1. Cr1 Fe1 Rh14 (space group #123): DFT (r2SCAN) per-atom electron population of the occupied Cr(3d) states 4.9, E$_{F}$-referenced center of mass of the occupied Cr 3d partial DOS -2.27 eV, per-atom electron population of the occupied Fe(3d) states 6.4, E$_{F}$-referenced center of mass of the occupied Fe 3d partial DOS -3.68 eV, per-atom electron population of the occupied Rh(4d) states 8.2, E$_{F}$-referenced center of mass of the occupied Rh 4d partial DOS -3.06 eV
2. Ca2Mn2O2SeS (space group Cm): DFT (r2SCAN) per-atom electron population of the occupied Mn(3d) states 5.3, centre of gravity of the occupied Mn 3d states with respect to the top of the valence band -2.12 eV, per-atom electron population of the occupied O(2p) states 5.3, centre of gravity of the occupied O 2p states with respect to the top of the valence band -3.68 eV, per-atom electron population of the occupied Se(4p) states 5.3, centre of gravity of the occupied Se 4p states with respect to the top of the valence band -2.48 eV
3. NH4B3O5 (space group C2/c): DFT (r2SCAN) per-atom electron population of the occupied N(2p) states 4.2, centre of gravity of the occupied N 2p states with respect to the top of the valence band -6.90 eV, per-atom electron population of the occupied H(1s) states 0.5, centre of gravity of the occupied H 1s states with respect to the top of the valence band -7.07 eV, per-atom electron population of the occupied B(2p) states 1.1, centre of gravity of the occupied B 2p states with respect to the top of the valence band -5.31 eV
4. Y4GaSbTe2 (space group P2/m): r2SCAN+rVV10 per-atom electron population of the occupied Y(4d) states 2.0, E$_{F}$-referenced center of mass of the occupied Y 4d partial DOS -2.52 eV, per-atom electron population of the occupied Ga(4s) states 1.2, E$_{F}$-referenced center of mass of the occupied Ga 4s partial DOS -5.84 eV, per-atom electron population of the occupied Ga(4p) states 2.6, E$_{F}$-referenced center of mass of the occupied Ga 4p partial DOS -0.97 eV
5. As2 Mg1 Se4 (space group #166): r2SCAN+rVV10 per-atom electron population of the occupied As(4s) states 2.0, centre of gravity of the occupied As 4s states with respect to the top of the valence band -10.24 eV, per-atom electron population of the occupied As(4p) states 2.7, per-atom electron population of the occupied Se(4p) states 4.6, centre of gravity of the occupied Se 4p states with respect to the top of the valence band -2.79 eV
6. Sc8BiSb5 (space group I-4): DFT (r2SCAN) per-atom electron population of the occupied Sc(3d) states 1.9, E$_{F}$-referenced center of mass of the occupied Sc 3d partial DOS -2.09 eV, per-atom electron population of the occupied Bi(6s) states 1.7, E$_{F}$-referenced center of mass of the occupied Bi 6s partial DOS -11.67 eV, per-atom electron population of the occupied Bi(6p) states 4.0, E$_{F}$-referenced center of mass of the occupied Bi 6p partial DOS -3.13 eV
7. Cu3 S2 Te1 (space group #12): DFT (r2SCAN) per-atom electron population of the occupied S(3p) states 4.9, E$_{F}$-referenced center of mass of the occupied S 3p partial DOS -3.85 eV
8. Rh2 Y1 Zr1 (space group #123): DFT (r2SCAN) per-atom electron population of the occupied Y(4d) states 2.1, E$_{F}$-referenced center of mass of the occupied Y 4d partial DOS -2.96 eV, per-atom electron population of the occupied Zr(4d) states 2.8, E$_{F}$-referenced center of mass of the occupied Zr 4d partial DOS -2.81 eV, per-atom electron population of the occupied Rh(4d) states 8.4, E$_{F}$-referenced center of mass of the occupied Rh 4d partial DOS -2.90 eV
9. Ti2Co2CuAl5 (space group P4/mbm): DFT (r2SCAN) per-atom electron population of the occupied Ti(3d) states 2.9, E$_{F}$-referenced center of mass of the occupied Ti 3d partial DOS -2.00 eV, per-atom electron population of the occupied Co(3d) states 8.0, E$_{F}$-referenced center of mass of the occupied Co 3d partial DOS -2.00 eV, per-atom electron population of the occupied Cu(3d) states 9.7, E$_{F}$-referenced center of mass of the occupied Cu 3d partial DOS -3.64 eV
10. In5 Rh6 Ta1 (space group #65): DFT (r2SCAN) per-atom electron population of the occupied In(5p) states 2.1, E$_{F}$-referenced center of mass of the occupied In 5p partial DOS -4.19 eV
11. Cs2CdSnF6 (space group P4/mmm): DFT (r2SCAN) per-atom electron population of the occupied Cs(5p) states 5.9, centre of gravity of the occupied Cs 5p states with respect to the top of the valence band -8.80 eV, per-atom electron population of the occupied Cd(4d) states 9.9, centre of gravity of the occupied Cd 4d states with respect to the top of the valence band -8.71 eV, per-atom electron population of the occupied Sn(5s) states 1.8, centre of gravity of the occupied Sn 5s states with respect to the top of the valence band -4.58 eV
12. CuMn5O12 (space group C2/m): r2SCAN+U+rVV10 per-atom electron population of the occupied Cu(3d) states 8.9, centre of gravity of the occupied Cu 3d states with respect to the top of the valence band -4.86 eV, per-atom electron population of the occupied Mn(3d) states 4.8, centre of gravity of the occupied Mn 3d states with respect to the top of the valence band -3.92 eV, per-atom electron population of the occupied O(2p) states 4.8, centre of gravity of the occupied O 2p states with respect to the top of the valence band -2.94 eV
13. Bi1 Ca1 Sn1 (space group #63): r2SCAN+rVV10 per-atom electron population of the occupied Bi(6p) states 3.9, E$_{F}$-referenced center of mass of the occupied Bi 6p partial DOS -2.46 eV
14. Cs2 Hg1 Pt1 (space group #164): DFT (r2SCAN) per-atom electron population of the occupied Cs(5p) states 6.0, E$_{F}$-referenced center of mass of the occupied Cs 5p partial DOS -10.43 eV, per-atom electron population of the occupied Pt(5d) states 9.5, E$_{F}$-referenced center of mass of the occupied Pt 5d partial DOS -2.10 eV, per-atom electron population of the occupied Hg(5d) states 9.9, E$_{F}$-referenced center of mass of the occupied Hg 5d partial DOS -7.60 eV
15. Br6 Ca2 Sn1 (space group #162): r2SCAN+rVV10 per-atom electron population of the occupied Sn(5s) states 2.0, centre of gravity of the occupied Sn 5s states with respect to the top of the valence band -4.97 eV, per-atom electron population of the occupied Sn(5p) states 1.5, per-atom electron population of the occupied Br(4p) states 5.6, centre of gravity of the occupied Br 4p states with respect to the top of the valence band -2.39 eV
16. Au3 Ba2 Pd1 Sn4 (space group #115): DFT (r2SCAN) per-atom electron population of the occupied Ba(5p) states 6.0, E$_{F}$-referenced center of mass of the occupied Ba 5p partial DOS -13.68 eV, per-atom electron population of the occupied Pd(4d) states 9.4, E$_{F}$-referenced center of mass of the occupied Pd 4d partial DOS -2.90 eV, per-atom electron population of the occupied Au(5d) states 9.7, E$_{F}$-referenced center of mass of the occupied Au 5d partial DOS -4.93 eV
17. Al2 La1 Y1 (space group #38): DFT (r2SCAN) per-atom electron population of the occupied Al(3p) states 2.4, E$_{F}$-referenced center of mass of the occupied Al 3p partial DOS -1.59 eV
18. CrNi9Ga2 (space group P4/mmm): DFT (r2SCAN) per-atom electron population of the occupied Cr(3d) states 5.1, E$_{F}$-referenced center of mass of the occupied Cr 3d partial DOS -2.53 eV, per-atom electron population of the occupied Ni(3d) states 8.8, E$_{F}$-referenced center of mass of the occupied Ni 3d partial DOS -2.06 eV, per-atom electron population of the occupied Ga(4s) states 1.3, E$_{F}$-referenced center of mass of the occupied Ga 4s partial DOS -7.58 eV
19. V2Ir5Pt (space group Amm2): DFT (r2SCAN) per-atom electron population of the occupied V(3d) states 3.8, E$_{F}$-referenced center of mass of the occupied V 3d partial DOS -2.66 eV, per-atom electron population of the occupied Ir(5d) states 7.9, E$_{F}$-referenced center of mass of the occupied Ir 5d partial DOS -3.90 eV, per-atom electron population of the occupied Pt(5d) states 8.8, E$_{F}$-referenced center of mass of the occupied Pt 5d partial DOS -4.77 eV
20. La2Ni2Pt5In (space group P4/mbm): DFT (r2SCAN) per-atom electron population of the occupied La(5d) states 2.2, E$_{F}$-referenced center of mass of the occupied La 5d partial DOS -3.35 eV, per-atom electron population of the occupied La(4f) states 0.3, E$_{F}$-referenced center of mass of the occupied La 4f partial DOS -2.17 eV, per-atom electron population of the occupied Ni(3d) states 8.9, E$_{F}$-referenced center of mass of the occupied Ni 3d partial DOS -1.43 eV
21. Au2 K1 Rb3 Sb2 (space group #6): r2SCAN+rVV10 per-atom electron population of the occupied Sb(5s) states 1.7, centre of gravity of the occupied Sb 5s states with respect to the top of the valence band -8.44 eV, per-atom electron population of the occupied Sb(5p) states 4.4, centre of gravity of the occupied Sb 5p states with respect to the top of the valence band -1.36 eV
22. Ni2 P2 S3 Se3 (space group #1): r2SCAN+rVV10 per-atom electron population of the occupied Ni(3d) states 8.5, centre of gravity of the occupied Ni 3d states with respect to the top of the valence band -2.23 eV, per-atom electron population of the occupied P(3p) states 3.0, per-atom electron population of the occupied Se(4p) states 4.4, centre of gravity of the occupied Se 4p states with respect to the top of the valence band -2.89 eV, per-atom electron population of the occupied S(3p) states 4.6
23. Al1 Mo1 O7 V1 (space group #62): DFT (r2SCAN) per-atom electron population of the occupied O(2p) states 4.8, centre of gravity of the occupied O 2p states with respect to the top of the valence band -2.28 eV
24. Ag4 La1 Pd1 (space group #216): DFT (r2SCAN) per-atom electron population of the occupied La(5d) states 2.4, E$_{F}$-referenced center of mass of the occupied La 5d partial DOS -2.46 eV, per-atom electron population of the occupied La(4f) states 0.2, E$_{F}$-referenced center of mass of the occupied La 4f partial DOS -2.57 eV, per-atom electron population of the occupied Pd(4d) states 9.5, E$_{F}$-referenced center of mass of the occupied Pd 4d partial DOS -2.09 eV